When FrAlCl4 (Pnma) is calculated with r²SCAN+rVV10, the volume of the conventional unit cell (24 atoms) is 767.8 Å³ and the volume per atom is 31.99 Å³.
We ran PBEsol on Bi3Al2Ga (Pmn21) and found that its volume of the conventional unit cell (12 atoms) is 383.5 Å³.
We ran PBEsol on monoclinic TcO2 and found that its volume of the conventional unit cell (Z = 4) is 124.7 Å³.
When Ga6InAs7 (R3m) is calculated with GFN1-xTB (tight binding), the volume of the conventional unit cell (hexagonal axes, Z = 3) is 1015 Å³.
When Cs4AlGa3H8 (Cm) is calculated with MACE-MPA-0 (machine-learned potential), the volume of the conventional unit cell is 754.0 Å³ and the number of formula units Z is 2.
We ran MACE-MPA-0 (machine-learned potential) on GaTiO3 (R3c) and found that its volume of the conventional unit cell (hexagonal axes) is 316.7 Å³ and its number of atoms in the cell is 30.
When Co2CdGeO5 (P4/nmm) is calculated with PBE+U, the volume of the conventional unit cell (Z = 2) is 222.1 Å³.
When ZnS (I4/m) is calculated with r²SCAN, the volume of the conventional unit cell is 372.4 Å³ and the number of atoms in the cell is 16.
We ran LDA on AlBaSiH (P3m1) and found that its volume of the conventional unit cell (4 atoms) is 79.33 Å³.
We ran SevenNet-0 (machine-learned potential) on HfZrO4 (P-4m2) and found that its volume of the conventional unit cell (6 atoms) is 68.97 Å³.
When Pb2NbIrO6 (Fm-3m) is calculated with r²SCAN, the volume of the conventional unit cell is 518.0 Å³ and the number of formula units Z is 4.
When NbHfCo4Si4 (Cmmm) is calculated with BLYP, the volume of the conventional unit cell (20 atoms) is 272.8 Å³ and the volume per atom is 13.64 Å³.
We ran r²SCAN on Na2SnGeBr6 (R3) (remark: doubtful: this method may have relaxed the cell to another structure than the given one) and found that its volume of the conventional unit cell (hexagonal axes, 30 atoms) is 1028 Å³ and its volume per atom is 34.27 Å³.
We ran PET-OMat-S (machine-learned potential) on AlCu2Ag (Pmm2) and found that its volume of the conventional unit cell is 56.07 Å³ and its number of formula units Z is 1.
When Ga7Cd (Fm-3m) is calculated with GAM, the volume of the conventional unit cell (Z = 4) is 601.2 Å³.
We ran SevenNet-0 (machine-learned potential) on Al5Ni4Ta (P4/mmm) and found that its volume of the conventional unit cell (Z = 1) is 129.9 Å³.
When Fe4BaNa2F12 (Cm) is calculated with PBE+U, the volume of the conventional unit cell is 541.1 Å³, the number of atoms in the cell is 38 and the volume per atom is 14.24 Å³.
We ran CHGNet 0.3.0 (machine-learned potential) on Te2MoO9 (P4/mmm) and found that its volume of the conventional unit cell is 170.3 Å³ and its number of formula units Z is 1.
When WS3 (Imma) is calculated with PBEsol, the volume of the conventional unit cell is 300.8 Å³, the number of atoms in the cell is 16 and the volume per atom is 18.80 Å³.
When PbAgSbS3 (P21/c) is calculated with r²SCAN, the volume of the conventional unit cell is 593.0 Å³ and the number of atoms in the cell is 24.
When Al6Ga12Zn (R-3) is calculated with r²SCAN, the volume of the conventional unit cell (hexagonal axes) is 1054 Å³ and the number of atoms in the cell is 57.
When rhombohedral Bi is calculated with r²SCAN, the volume of the conventional unit cell (hexagonal axes) is 220.2 Å³ and the number of atoms in the cell is 6.
We ran r²SCAN on PbNi2 (P63/mmc) and found that its volume of the conventional unit cell is 88.02 Å³, its number of atoms in the cell is 6 and its volume per atom is 14.67 Å³.
When NiSrPO5 (C2) is calculated with PBE+U, the volume of the conventional unit cell is 652.3 Å³ and the number of formula units Z is 6.